Simulation summary

CaPdO3 (space group Cmcm)
functional: LDA
computed smallest direct gap: 0.783 eV